Computed values

With r2SCAN+U shifted to the HSE06 gap, we obtain for Mn<sub>2</sub>ScInO<sub>6</sub> in R3, no. 146 a calculated blueshift of the absorption onset from the bandgap of 0.19 eV, a direct absorption edge (α = 10 μm⁻¹) of 1.82 eV, a 589 nm absorption coefficient due to k-conserving transitions of 52 per μm and an ideal solar cell efficiency for a 0.5 μm thick absorber with direct absorption only of 24.6 %.
With r2SCAN shifted to the HSE06 gap, we obtain for NaP5 in Pnma a calculated blueshift of the absorption onset from the bandgap of 0.22 eV, a direct absorption edge (α = 10 μm⁻¹) of 2.68 eV, a 589 nm absorption coefficient due to k-conserving transitions of 0.11 per μm and an ideal solar cell efficiency for a 0.5 μm thick absorber with direct absorption only of 16.2 %.
Calculations on Rb2TcI4Cl2 in C2/m with r2SCAN+rVV10 shifted to the HSE06 gap yield a calculated blueshift of the absorption onset from the bandgap of 0.27 eV, a direct absorption edge (α = 10 μm⁻¹) of 2.36 eV, a 589 nm absorption coefficient due to k-conserving transitions of 0.22 per μm and an ideal solar cell efficiency for a 0.5 μm thick absorber with direct absorption only of 16.9 %.
With r2SCAN+rVV10 shifted to the HSE06 gap, we obtain for Cs3Ac2NpSe6 in C2/m a calculated blueshift of the absorption onset from the bandgap of 0.15 eV, a direct absorption edge (α = 10 μm⁻¹) of 3.95 eV, a 589 nm absorption coefficient due to k-conserving transitions of 0.00 per μm and an ideal solar cell efficiency for a 0.5 μm thick absorber with direct absorption only of 12.6 %.
With r2SCAN+rVV10 shifted to the HSE06 gap, we obtain for C<sub>23</sub>H<sub>15</sub>NO in P-1, no. 2 a calculated blueshift of the absorption onset from the bandgap of 0.10 eV, a direct absorption edge (α = 10 μm⁻¹) of 2.12 eV and an ideal solar cell efficiency for a 0.5 μm thick absorber with direct absorption only of 20.6 %.
Calculations on Sr3Fe2O5 in Immm with r2SCAN+U shifted to the HSE06 gap yield a calculated blueshift of the absorption onset from the bandgap of 0.46 eV, a direct absorption edge (α = 10 μm⁻¹) of 3.74 eV, a 589 nm absorption coefficient due to k-conserving transitions of 0.00 per μm and an ideal solar cell efficiency for a 0.5 μm thick absorber with direct absorption only of 8.7 %.
With r2SCAN shifted to the HSE06 gap, we obtain for SrAgPoF in P4/nmm, no. 129 a calculated blueshift of the absorption onset from the bandgap of 0.04 eV, a direct absorption edge (α = 10 μm⁻¹) of 2.55 eV, a 589 nm absorption coefficient due to k-conserving transitions of 6.5 per μm and an ideal solar cell efficiency for a 0.5 μm thick absorber with direct absorption only of 31.1 %.
Calculations on LiTl<sub>3</sub>U<sub>3</sub>S<sub>8</sub> in R-3m, no. 166 with r2SCAN+rVV10 shifted to the HSE06 gap yield a calculated blueshift of the absorption onset from the bandgap of 0.13 eV, a direct absorption edge (α = 10 μm⁻¹) of 2.35 eV, a 589 nm absorption coefficient due to k-conserving transitions of 0.00 per μm and an ideal solar cell efficiency for a 0.5 μm thick absorber with direct absorption only of 15.4 %.
Calculations on SrV13O18 in P1 with r2SCAN+U shifted to the HSE06 gap yield a calculated blueshift of the absorption onset from the bandgap of 0.15 eV, a direct absorption edge (α = 10 μm⁻¹) of 1.81 eV, a 589 nm absorption coefficient due to k-conserving transitions of 44 per μm and an ideal solar cell efficiency for a 0.5 μm thick absorber with direct absorption only of 26.7 %.
Calculations on Pb<sub>4</sub>HgBr<sub>8</sub> in C2/m, no. 12 with r2SCAN+rVV10 shifted to the HSE06 gap yield a calculated blueshift of the absorption onset from the bandgap of 0.52 eV, a direct absorption edge (α = 10 μm⁻¹) of 3.93 eV, a 589 nm absorption coefficient due to k-conserving transitions of 0.00 per μm and an ideal solar cell efficiency for a 0.5 μm thick absorber with direct absorption only of 6.2 %.
With r2SCAN+rVV10 shifted to the HSE06 gap, we obtain for NdUH<sub>2</sub>Br<sub>4</sub> in P-6m2, no. 187 (remark: 4f levels left out) a calculated blueshift of the absorption onset from the bandgap of 0.05 eV, a direct absorption edge (α = 10 μm⁻¹) of 3.22 eV, a 589 nm absorption coefficient due to k-conserving transitions of 0.00 per μm and an ideal solar cell efficiency for a 0.5 μm thick absorber with direct absorption only of 16.0 %.
Calculations on Cs<sub>2</sub>K<sub>2</sub>OsO<sub>4</sub> in C2/m, no. 12 with r2SCAN shifted to the HSE06 gap yield a calculated blueshift of the absorption onset from the bandgap of 0.14 eV, a direct absorption edge (α = 10 μm⁻¹) of 3.57 eV, a 589 nm absorption coefficient due to k-conserving transitions of 0.36 per μm and an ideal solar cell efficiency for a 0.5 μm thick absorber with direct absorption only of 11.9 %.
With r2SCAN+U shifted to the HSE06 gap, we obtain for Mg3Fe4Mo6O24 in P-1 a calculated blueshift of the absorption onset from the bandgap of 0.07 eV, a direct absorption edge (α = 10 μm⁻¹) of 3.93 eV, a 589 nm absorption coefficient due to k-conserving transitions of 2.2 per μm and an ideal solar cell efficiency for a 0.5 μm thick absorber with direct absorption only of 21.6 %.
With r2SCAN+U shifted to the HSE06 gap, we obtain for Sr5La3Mn4W4O24 in P1 a calculated blueshift of the absorption onset from the bandgap of 0.28 eV, a direct absorption edge (α = 10 μm⁻¹) of 4.08 eV, a 589 nm absorption coefficient due to k-conserving transitions of 1.8 per μm and an ideal solar cell efficiency for a 0.5 μm thick absorber with direct absorption only of 24.0 %.
Calculations on Cs3Pr2ErTe6 in C2/m with r2SCAN+rVV10 shifted to the HSE06 gap (remark: 4f levels left out) yield a calculated blueshift of the absorption onset from the bandgap of 0.74 eV, a direct absorption edge (α = 10 μm⁻¹) of 2.74 eV, a 589 nm absorption coefficient due to k-conserving transitions of 0.00 per μm and an ideal solar cell efficiency for a 0.5 μm thick absorber with direct absorption only of 7.0 %.
With r2SCAN+rVV10 shifted to the HSE06 gap, we obtain for AgCuCdSiTe<sub>4</sub> in I-4, no. 82 a calculated blueshift of the absorption onset from the bandgap of 0.06 eV, a direct absorption edge (α = 10 μm⁻¹) of 2.03 eV, a 589 nm absorption coefficient due to k-conserving transitions of 12 per μm and an ideal solar cell efficiency for a 0.5 μm thick absorber with direct absorption only of 30.9 %.
With r2SCAN shifted to the HSE06 gap, we obtain for CaRuO<sub>4</sub>F in C2/m, no. 12 a calculated blueshift of the absorption onset from the bandgap of 0.03 eV, a direct absorption edge (α = 10 μm⁻¹) of 2.53 eV, a 589 nm absorption coefficient due to k-conserving transitions of 0.49 per μm and an ideal solar cell efficiency for a 0.5 μm thick absorber with direct absorption only of 12.6 %.
With r2SCAN shifted to the HSE06 gap, we obtain for KBaBiO<sub>4</sub> in I4mm, no. 107 a calculated blueshift of the absorption onset from the bandgap of 0.44 eV, a direct absorption edge (α = 10 μm⁻¹) of 3.15 eV, a 589 nm absorption coefficient due to k-conserving transitions of 0.00 per μm and an ideal solar cell efficiency for a 0.5 μm thick absorber with direct absorption only of 5.0 %.
With r2SCAN+rVV10 shifted to the HSE06 gap, we obtain for K3LaY2Te6 in C2/m a calculated blueshift of the absorption onset from the bandgap of 0.77 eV, a direct absorption edge (α = 10 μm⁻¹) of 2.97 eV, a 589 nm absorption coefficient due to k-conserving transitions of 0.00 per μm and an ideal solar cell efficiency for a 0.5 μm thick absorber with direct absorption only of 5.0 %.
With r2SCAN+rVV10 shifted to the HSE06 gap, we obtain for CsGdTe<sub>2</sub> in P6<sub>3</sub>/mmc, no. 194 a calculated blueshift of the absorption onset from the bandgap of 0.35 eV, a direct absorption edge (α = 10 μm⁻¹) of 2.74 eV, a 589 nm absorption coefficient due to k-conserving transitions of 0.31 per μm and an ideal solar cell efficiency for a 0.5 μm thick absorber with direct absorption only of 15.1 %.
Calculations on SrAmO<sub>4</sub> in Pbcm, no. 57 with r2SCAN shifted to the HSE06 gap yield a calculated blueshift of the absorption onset from the bandgap of 0.20 eV, a direct absorption edge (α = 10 μm⁻¹) of 2.05 eV, a 589 nm absorption coefficient due to k-conserving transitions of 13 per μm and an ideal solar cell efficiency for a 0.5 μm thick absorber with direct absorption only of 22.7 %.
With r2SCAN+rVV10 shifted to the HSE06 gap, we obtain for RbIBr<sub>2</sub> in P6<sub>3</sub>/mmc, no. 194 a calculated blueshift of the absorption onset from the bandgap of 0.34 eV, a direct absorption edge (α = 10 μm⁻¹) of 3.54 eV, a 589 nm absorption coefficient due to k-conserving transitions of 0.00 per μm and an ideal solar cell efficiency for a 0.5 μm thick absorber with direct absorption only of 2.0 %.
With r2SCAN+rVV10 shifted to the HSE06 gap, we obtain for RbSnSeS2 in P-1 a calculated blueshift of the absorption onset from the bandgap of 0.29 eV, a direct absorption edge (α = 10 μm⁻¹) of 3.08 eV, a 589 nm absorption coefficient due to k-conserving transitions of 0.00 per μm and an ideal solar cell efficiency for a 0.5 μm thick absorber with direct absorption only of 10.2 %.
Calculations on Rb<sub>4</sub>PoS in R-3m, no. 166 with r2SCAN+rVV10 shifted to the HSE06 gap yield a calculated blueshift of the absorption onset from the bandgap of 0.15 eV, a direct absorption edge (α = 10 μm⁻¹) of 3.28 eV, a 589 nm absorption coefficient due to k-conserving transitions of 0.00 per μm and an ideal solar cell efficiency for a 0.5 μm thick absorber with direct absorption only of 13.8 %.
With r2SCAN+rVV10 shifted to the HSE06 gap, we obtain for C22H36N6NiO2S4 in P-1 a calculated blueshift of the absorption onset from the bandgap of 0.05 eV, a direct absorption edge (α = 10 μm⁻¹) of 2.27 eV and a 589 nm absorption coefficient due to k-conserving transitions of 0.00 per μm.
With r2SCAN shifted to the HSE06 gap, we obtain for La<sub>2</sub>PuTaN<sub>5</sub> in Cmc2<sub>1</sub>, no. 36 a calculated blueshift of the absorption onset from the bandgap of 0.53 eV, a direct absorption edge (α = 10 μm⁻¹) of 1.97 eV, a 589 nm absorption coefficient due to k-conserving transitions of 15 per μm and an ideal solar cell efficiency for a 0.5 μm thick absorber with direct absorption only of 17.6 %.
Calculations on Sr<sub>2</sub>MnMoO<sub>6</sub> in I4/m, no. 87 with r2SCAN+U shifted to the HSE06 gap yield a calculated blueshift of the absorption onset from the bandgap of 0.25 eV, a direct absorption edge (α = 10 μm⁻¹) of 2.42 eV, a 589 nm absorption coefficient due to k-conserving transitions of 1.1 per μm and an ideal solar cell efficiency for a 0.5 μm thick absorber with direct absorption only of 18.3 %.
With r2SCAN+rVV10 shifted to the HSE06 gap, we obtain for C<sub>7</sub>H<sub>7</sub>CuINO in P2<sub>1</sub>2<sub>1</sub>2<sub>1</sub>, no. 19 a calculated blueshift of the absorption onset from the bandgap of 0.02 eV, a direct absorption edge (α = 10 μm⁻¹) of 2.71 eV, a 589 nm absorption coefficient due to k-conserving transitions of 5.5 per μm and an ideal solar cell efficiency for a 0.5 μm thick absorber with direct absorption only of 27.0 %.
With r2SCAN shifted to the HSE06 gap, we obtain for Na2PaS3 in C2/m a calculated blueshift of the absorption onset from the bandgap of 0.00 eV, a direct absorption edge (α = 10 μm⁻¹) of 4.73 eV, a 589 nm absorption coefficient due to k-conserving transitions of 0.00 per μm and an ideal solar cell efficiency for a 0.5 μm thick absorber with direct absorption only of 13.3 %.
With r2SCAN+rVV10 shifted to the HSE06 gap, we obtain for Na3UGe2Te6 in C2/m a calculated blueshift of the absorption onset from the bandgap of 0.13 eV, a direct absorption edge (α = 10 μm⁻¹) of 1.58 eV, a 589 nm absorption coefficient due to k-conserving transitions of 19 per μm and an ideal solar cell efficiency for a 0.5 μm thick absorber with direct absorption only of 26.3 %.
Calculations on Mg2Si2As3P in C2 with r2SCAN shifted to the HSE06 gap yield a calculated blueshift of the absorption onset from the bandgap of 0.83 eV, a direct absorption edge (α = 10 μm⁻¹) of 3.07 eV, a 589 nm absorption coefficient due to k-conserving transitions of 0.013 per μm and an ideal solar cell efficiency for a 0.5 μm thick absorber with direct absorption only of 6.7 %.
With r2SCAN+U shifted to the HSE06 gap, we obtain for AgNiO(AsO<sub>4</sub>) in P-1, no. 2 a calculated blueshift of the absorption onset from the bandgap of 0.12 eV, a direct absorption edge (α = 10 μm⁻¹) of 1.96 eV and an ideal solar cell efficiency for a 0.5 μm thick absorber with direct absorption only of 22.4 %.